crystal, symmetry, system, method, result
LiBaAs, P-6m2, C on As's site, r²SCAN+rVV10 with HSE06 band edges, number of unpaired electrons in the +3 charge state 2; number of unpaired electrons in the +1 charge state 2; number of unpaired electrons in the 0 charge state 1; number of unpaired electrons in the -1 charge state 0.00
BaCa2CdS4, Cmcm, -, r²SCAN+rVV10, energy above the convex hull 65 meV/atom; cohesive energy per atom 4.54 eV atom⁻¹; ρ 3.77 g/cm3
orthorhombic perovskite RbNbO3, -, -, r2SCAN, C11 328 GPa; C12 86.3 GPa; C13 86.5 GPa; C22 175 GPa; C23 -7.2 GPa; C33 152 GPa
Ni6Pd2Sn3Sb, #25, -, r2SCAN, Debye temperature from elastic constants 293.0 K